{"compound": "Hf2IrAl8", "space_group": "P4/mmm", "method": "r2SCAN meta-GGA", "mean energy of a set of vacancies [eV]": 1.01}
{"compound": "YNiAl2", "space_group": "Cmcm", "method": "r2SCAN+rVV10", "mean energy of a set of vacancies [eV]": 2.29}
{"compound": "La2NiAl6Si4", "space_group": "R-3m", "method": "r2SCAN meta-GGA", "mean energy of a set of vacancies [eV]": 1.44}
{"compound": "YPdAg2", "space_group": "Pmmn", "method": "r2SCAN meta-GGA", "mean energy of a set of vacancies [eV]": 1.21}
{"compound": "Cu24Al5", "space_group": "I-43m", "method": "r2SCAN meta-GGA", "mean energy of a set of vacancies [eV]": 0.43}
{"compound": "Sr2Ga3Al", "space_group": "P-6m2", "method": "r2SCAN meta-GGA", "mean energy of a set of vacancies [eV]": 1.88}
{"compound": "Fe2MnGe", "space_group": "Fm-3m", "method": "r2SCAN meta-GGA", "mean energy of a set of vacancies [eV]": 0.50}
{"compound": "LiGd", "space_group": "P4/nmm", "method": "r2SCAN meta-GGA", "mean energy of a set of vacancies [eV]": 1.05}